Computed values

| Formula | Symmetry | Functional | Result |
|---|---|---|---|
| Ca4HoO(BO3)3 | Cm | r²SCAN | shear modulus 45.4 GPa; elastic modulus (E) 120 GPa; Poisson's ratio ν 0.32; density ρ 3.88 g/cc; bulk modulus (K) 111 GPa; universal anisotropy 0.42 |
| Ba3GeO4 | Pmn21 | HSE | net spin moment 0.00 Bohr magnetons per atom |